Q: What does GGA-PBEsol give for EuOs2P2 (europium osmium phosphide) [No. 139]?
A: The ω_p for majority-spin electrons is 2.4 eV, the λ (majority spin) is 0.13, the ω_p for minority-spin electrons is 2.7 eV, the minority-spin DOS at E_F is 0.19 per eV per atom and the minority-spin electron-phonon coupling constant λ is 0.40.

Task: estimate the r²SCAN result for V2B3 [Cmcm].
Answer: ω_p 4.6 eV, rms Fermi velocity √⟨v_F²⟩ 0.41 ×10⁶ m/s, logarithmic average phonon frequency ω_log 42 meV, coupling-weighted RMS phonon energy 50 meV, product λ⟨ω²⟩ of electron-phonon coupling strength and mean-square phonon energy 800 meV² and phonon energy at which the cumulative electron-phonon coupling λ(ω) reaches half its total 37 meV